BrCl4Os (P-1), 189Os Mössbauer spectrum by r²SCAN+rVV10 -> osmium isomer shift δIS (rel. to Ir-189 source) 0.28 mm/s
Ra2CmOsO6 (Fm-3m), 189Os Mössbauer spectrum by r²SCAN -> osmium isomer shift δIS (rel. to Ir-189 source) -0.02 mm/s, nuclear quadrupole coupling constant of osmium 0.00 mm/s
Cm3Os2O10 (P-1), 189Os Mössbauer spectrum by r²SCAN -> osmium isomer shift δIS (rel. to Ir-189 source) -0.81 mm/s
K3BiOs2O9 (P-3m1), 189Os Mössbauer spectrum by r²SCAN -> osmium isomer shift δIS (rel. to Ir-189 source) -0.71 mm/s
Br8H2KOs (P-1), 189Os Mössbauer spectrum by r²SCAN+rVV10 -> osmium isomer shift δIS (rel. to Ir-189 source) 0.34 mm/s
F3NOs (Cmcm), 189Os Mössbauer spectrum by r²SCAN+rVV10 -> osmium isomer shift δIS (rel. to Ir-189 source) -0.84 mm/s
NNpOsP (P4/nmm), 189Os Mössbauer spectrum by r²SCAN -> osmium isomer shift δIS (rel. to Ir-189 source) 0.53 mm/s